Computed values

According to DFT (r2SCAN), Sn$_{4}$PtPdCa$_{2}$ (#38) has an absorption of a small sphere in water (400 to 700 nm) of 16 μm²/μm³ and an absorption of a small sphere in water (700 to 1350 nm) of 7.5 μm²/μm³.
At the DFT (r2SCAN) level, CuRh$_{2}$Ba$_{2}$ (#71) shows an absorption of a small sphere in water (400 to 700 nm) of 15 μm²/μm³ and an absorption of a small sphere in water (700 to 1350 nm) of 5.3 μm²/μm³.
At the DFT (r2SCAN) level, Bi$_{2}$ZnZr$_{3}$Hf$_{3}$ (#189) shows an absorption of a small sphere in water (400 to 700 nm) of 14 μm²/μm³ and an absorption of a small sphere in water (700 to 1350 nm) of 4.5 μm²/μm³.
At the DFT (r2SCAN) level, Sn5As4P (I4/mmm) shows an absorption of a small sphere in water (400 to 700 nm) of 7.0 μm²/μm³ and an absorption of a small sphere in water (700 to 1350 nm) of 4.6 μm²/μm³.
According to DFT (r2SCAN), TiGeSi (#15) has an absorption of a small sphere in water (400 to 700 nm) of 10 μm²/μm³ and an absorption of a small sphere in water (700 to 1350 nm) of 5.3 μm²/μm³.
At the DFT (r2SCAN) level, Cu$_{5}$LaSi$_{3}$ (#63) shows an absorption of a small sphere in water (400 to 700 nm) of 18 μm²/μm³ and an absorption of a small sphere in water (700 to 1350 nm) of 5.0 μm²/μm³.
At the DFT (r2SCAN) level, Ru$_{3}$B (#63) shows an absorption of a small sphere in water (400 to 700 nm) of 9.0 μm²/μm³ and an absorption of a small sphere in water (700 to 1350 nm) of 2.5 μm²/μm³.
According to r2SCAN+rVV10, Ca2IrSi (R3m) has an absorption of a small sphere in water (400 to 700 nm) of 30 μm²/μm³ and an absorption of a small sphere in water (700 to 1350 nm) of 13 μm²/μm³.
At the DFT (r2SCAN) level, InMgBaGe$_{2}$ (#119) shows an absorption of a small sphere in water (400 to 700 nm) of 10 μm²/μm³ and an absorption of a small sphere in water (700 to 1350 nm) of 5.5 μm²/μm³.
At the DFT (r2SCAN) level, Cu3SnS4 (P-43m) shows an absorption of a small sphere in water (400 to 700 nm) of 8.3 μm²/μm³ and an absorption of a small sphere in water (700 to 1350 nm) of 16 μm²/μm³.
According to DFT (r2SCAN), Sn$_{2}$PtRh$_{2}$ (#36) has an absorption of a small sphere in water (400 to 700 nm) of 15 μm²/μm³ and an absorption of a small sphere in water (700 to 1350 nm) of 5.0 μm²/μm³.
According to DFT (r2SCAN), Rh$_{5}$Ge$_{7}$ (#107) has an absorption of a small sphere in water (400 to 700 nm) of 12 μm²/μm³ and an absorption of a small sphere in water (700 to 1350 nm) of 3.8 μm²/μm³.
According to DFT (r2SCAN), SrRh2Zn2 (I4/mmm) has an absorption of a small sphere in water (400 to 700 nm) of 24 μm²/μm³ and an absorption of a small sphere in water (700 to 1350 nm) of 6.2 μm²/μm³.
At the r2SCAN+rVV10 level, Y2ScTe3 (Immm) shows an absorption of a small sphere in water (400 to 700 nm) of 25 μm²/μm³ and an absorption of a small sphere in water (700 to 1350 nm) of 16 μm²/μm³.
According to DFT (r2SCAN), AgScLa (#129) has an absorption of a small sphere in water (400 to 700 nm) of 22 μm²/μm³ and an absorption of a small sphere in water (700 to 1350 nm) of 5.7 μm²/μm³.
According to DFT (r2SCAN), In$_{11}$Y$_{3}$ (#71) has an absorption of a small sphere in water (400 to 700 nm) of 10 μm²/μm³ and an absorption of a small sphere in water (700 to 1350 nm) of 3.0 μm²/μm³.